Computed values

Task: estimate the r2SCAN+rVV10 result for iodine(I) bromide (Cmcm).
Answer: calculated direct band gap with SOC 1.63 eV

Task: estimate the r2SCAN+rVV10 result for ordered Mg₀.₅Zn₀.₅Te (Pmn2₁).
Answer: calculated direct band gap with SOC 2.04 eV

Q: What does r2SCAN+rVV10 give for Rb₂CaPbCl₆ (P2₁/c)?
A: The calculated direct band gap with SOC is 4.00 eV.

Task: estimate the r2SCAN+rVV10 result for BaSrTe4 (P4/nbm).
Answer: calculated direct band gap with SOC 1.30 eV

Task: estimate the r2SCAN+rVV10 result for PbSn2Br6 (R-3m).
Answer: calculated direct band gap with SOC 2.15 eV

Task: estimate the r2SCAN+rVV10 result for KTl₂Cl₃ (Immm).
Answer: calculated direct band gap with SOC 3.13 eV

Task: estimate the r2SCAN+rVV10 result for In₂SnTe₄ (I4̄).
Answer: calculated direct band gap with SOC 0.85 eV

Task: estimate the r²SCAN result for Zr3Pd3Sb4 (I-43d).
Answer: calculated direct band gap with SOC 0.88 eV

Q: What does r2SCAN+rVV10 give for Tl6SeS2 (P31m)?
A: The calculated direct band gap with SOC is 1.19 eV.

Q: What does r²SCAN give for Ta2O2(SO4)3 (Pna21)?
A: The calculated direct band gap with SOC is 4.33 eV.

Task: estimate the r2SCAN+rVV10 result for Tl₂Cd₃Cl₈ (C2/m).
Answer: calculated direct band gap with SOC 3.93 eV

Q: What does r2SCAN+rVV10 give for C14H12Cl2Te2 (C2/c)?
A: The calculated direct band gap with SOC is 2.28 eV.